| crystal | symmetry | case | functional | remark | result |
|---|---|---|---|---|---|
| VMnO<sub>4</sub> | #74 | at a temperature of 300 K | r²SCAN+U | - | median v<sub>g</sub> of heat-carrying phonons along the κ<sub>max</sub> direction 3.4 km s⁻¹; median phonon lifetime (heat-carrying modes, κ<sub>max</sub> direction) 5.4 ps |
| P6<sub>3</sub>/mmc Dy(0001) on a Pnnm RuAs<sub>2</sub>(001) substrate | - | - | r²SCAN+rVV10 with HSE06 band edges | this method failed a lab check: a barrier's change between two metals on one substrate; 4f levels left out | n-type Schottky barrier height 0.543 eV; p-type Schottky barrier height 0.455 eV |
| C<sub>10</sub>H<sub>15</sub>ClN<sub>4</sub>O<sub>2</sub>S | #2 | - | r²SCAN+rVV10 | - | calculated energy gap 1.97 eV |
| AgPd<sub>6</sub>Mo<sub>2</sub> | #187 | - | r2SCAN meta-GGA | - | ρλ figure of merit along the worst transport axis 27.3 ×10⁻¹⁶ Ω m² |